Calculated properties

Formula; Space group; Functional; Result
orthorhombic La₃Gd₅O₁₂; I2₁2₁2₁; r2SCAN; "La RMS displacement per axis at 298 K 0.072 Å; Gd RMS displacement per axis at 298 K 0.066 Å; O RMS displacement per axis at 298 K 0.083 Å"
rhombohedral EuCuO₂; R3̄m; r2SCAN; "Eu RMS displacement per axis at 298 K 0.086 Å; Cu RMS displacement per axis at 298 K 0.120 Å; O RMS displacement per axis at 298 K 0.095 Å"